With Ziman's formula (on r²SCAN's electron-phonon coupling, with PBEsol's spin-orbit correction), we obtain for AuSb (space group #225) a relative increase in electron-phonon resistivity with temperature at 300 K in r²SCAN (spin-orbit correction included, if any) of 0.341 % per K.